* BiSb3Te6 (Pm): PET-MAD-S 1.6+D3(BJ) (machine-learned potential) unit cell volume (Z = 1) 334.4 Å³
* tetragonal LiAgB2O4 (I-4, tetragonal): hybrid DFT (HSE06) unit cell volume 135.5 Å³, number of formula units Z 2
* hexagonal ZnSnN2 (P-6m2, hexagonal): PET-OMAD-S (machine-learned potential) unit cell volume (4 atoms) 51.18 Å³
* Ta4W4Mo3 (C2/m): DFT (r2SCAN) unit cell volume 362.0 Å³, number of formula units Z 2
* Sn3Se4 (C2/m): SevenNet-0 (machine-learned potential) unit cell volume 405.8 Å³, number of formula units Z 2, volume per atom 28.99 Å³
* monoclinic SrCa3Pd4Cu2Ge6 (Cm, monoclinic): hybrid DFT (HSE06) unit cell volume 644.2 Å³, number of formula units Z 2
* orthorhombic ThGeTe (Pnma, orthorhombic): DFT (r2SCAN) unit cell volume 332.0 Å³, number of atoms in the cell 12
* RbCdIrI4Cl2 (C2): r²SCAN+D3(BJ)-ATM+SOC unit cell volume (18 atoms) 659.8 Å³
* tetragonal CeAuO (P4/nmm, tetragonal): DFT (r2SCAN) unit cell volume 116.3 Å³, number of formula units Z 2
* cubic CuSn2 (Fm-3m, cubic): DFT (r2SCAN) unit cell volume 265.7 Å³, number of atoms in the cell 12
* monoclinic Pt2Cu (C2/c, monoclinic): DFT (r2SCAN) unit cell volume (Z = 4) 170.4 Å³
* trigonal AuAgBrI (P3m1, trigonal): PBE+D3(BJ) unit cell volume 344.0 Å³, number of atoms in the cell 12
* cubic W3NiGa2C (Fd-3m, cubic): DFT (PBEsol) unit cell volume (Z = 16) 1412 Å³
* monoclinic Lu6In5AlO18 (Cm, monoclinic): r²SCANh unit cell volume (Z = 2) 782.4 Å³
* tetragonal Ca2ScNbO6 (P4/mmm, tetragonal): SevenNet-0 (machine-learned potential) unit cell volume (Z = 1) 133.3 Å³
* cubic Laves phase Au2Bi: PET-OMAD-S (machine-learned potential) unit cell volume 499.6 Å³, number of atoms in the cell 24